DFT results

Formula, Symmetry, Functional, Remark, Top optical phonon [cm-1]
B20 PtAl, P213, HSE06 hybrid DFT, without LO-TO splitting, 347